First-principles data

When rhombohedral Li2BaMg2Ge2 [R-3m, rhombohedral] is calculated with r²SCAN, the states at the Fermi level per eV per atom of its element (Ba 5d) is 0.15, the states at the Fermi level per eV per atom of its element (Ge 4s) is 0.001 and the states at the Fermi level per eV per atom of its element (Ge 4p) is 0.079. We ran r²SCAN on hexagonal Sc4SnN2S [P-6m2, hexagonal] and found that its states at the Fermi level per eV per atom of its element (Sc 3d) is 0.59, its states at the Fermi level per eV per atom of its element (Sn 5s) is 0.015, its states at the Fermi level per eV per atom of its element (Sn 5p) is 0.13, its states at the Fermi level per eV per atom of its element (N 2p) is 0.028 and its states at the Fermi level per eV per atom of its element (S 3p) is 0.038. When orthorhombic Rh3CuZn2 [Cmmm, orthorhombic] is calculated with r²SCAN, the states at the Fermi level per eV per atom of its element (Rh 4d) is 1.56, the states at the Fermi level per eV per atom of its element (Cu 3d) is 0.85 and the states at the Fermi level per eV per atom of its element (Zn 3d) is 0.034. When Pd2Cu5Au5 [C2/m] is calculated with r²SCAN, the states at the Fermi level per eV per atom of its element (Pd 4d) is 0.25, the states at the Fermi level per eV per atom of its element (Cu 3d) is 0.094 and the states at the Fermi level per eV per atom of its element (Au 5d) is 0.076. We ran r²SCAN+U on Tl2Ba2CaCu2O8 [I4/mmm] and found that its states at the Fermi level per eV per atom of its element (Tl 6s) is 0.028, its states at the Fermi level per eV per atom of its element (Tl 6p) is 0.008, its states at the Fermi level per eV per atom of its element (Ba 5d) is 0.001, its states at the Fermi level per eV per atom of its element (Ca 3d) is 0.003, its states at the Fermi level per eV per atom of its element (Cu 3d) is 0.076 and its states at the Fermi level per eV per atom of its element (O 2p) is 0.091. When tetragonal Zr8Cu3Ag [P4/mmm, tetragonal] is calculated with r²SCAN, the states at the Fermi level per eV per atom of its element (Zr 4d) is 0.58, the states at the Fermi level per eV per atom of its element (Cu 3d) is 0.089 and the states at the Fermi level per eV per atom of its element (Ag 4d) is 0.029. We ran r²SCAN on tetragonal V5Ga2Si [I4/mcm, tetragonal] and found that its states at the Fermi level per eV per atom of its element (V 3d) is 0.42, its states at the Fermi level per eV per atom of its element (Ga 4s) is 0.006, its states at the Fermi level per eV per atom of its element (Ga 4p) is 0.098 and its states at the Fermi level per eV per atom of its element (Si 3p) is 0.076. We ran r²SCAN on monoclinic VPd2Pt8 [C2/m, monoclinic] and found that its states at the Fermi level per eV per atom of its element (V 3d) is 1.23, its states at the Fermi level per eV per atom of its element (Pd 4d) is 1.00 and its states at the Fermi level per eV per atom of its element (Pt 5d) is 1.11. We ran r²SCAN on tetragonal WPt6Cu [P4/mmm, tetragonal] and found that its states at the Fermi level per eV per atom of its element (W 5d) is 0.57, its states at the Fermi level per eV per atom of its element (Pt 5d) is 0.57 and its states at the Fermi level per eV per atom of its element (Cu 3d) is 0.23. We ran r²SCAN on monoclinic Y2Ti4Zn3N3 [C2/c, monoclinic] and found that its states at the Fermi level per eV per atom of its element (Y 4d) is 0.46, its states at the Fermi level per eV per atom of its element (Ti 3d) is 0.68, its states at the Fermi level per eV per atom of its element (Zn 3d) is 0.012 and its states at the Fermi level per eV per atom of its element (N 2p) is 0.067. We ran r²SCAN on Ca6SbO8 [Fm-3m] and found that its states at the Fermi level per eV per atom of its element (Ca 3d) is 0.049, its states at the Fermi level per eV per atom of its element (Sb 5s) is 0.82, its states at the Fermi level per eV per atom of its element (Sb 5p) is 0.004 and its states at the Fermi level per eV per atom of its element (O 2p) is 0.13. We ran r²SCAN+rVV10 on monoclinic La6CBi3 [P21/c, monoclinic] and found that its states at the Fermi level per eV per atom of its element (La 5d) is 0.75, its states at the Fermi level per eV per atom of its element (La 4f) is 0.067, its states at the Fermi level per eV per atom of its element (C 2p) is 0.099, its states at the Fermi level per eV per atom of its element (Bi 6s) is 0.008 and its states at the Fermi level per eV per atom of its element (Bi 6p) is 0.092.